Simulation summary

- CaYMg2 (space group Fm-3m): PBEsol with the coupling to phonons Sommerfeld coefficient 12.94 mJ/(mol K²)
- NaLi2 (space group Fd-3m): PBEsol with the coupling to phonons Sommerfeld coefficient 4.23 mJ/(mol K²)
- Tc2Pt (space group R-3m): PBEsol with the coupling to phonons Sommerfeld coefficient 6.71 mJ/(mol K²)
- Li2HgCd (space group Fm-3m): PBEsol with the coupling to phonons Sommerfeld coefficient 4.35 mJ/(mol K²)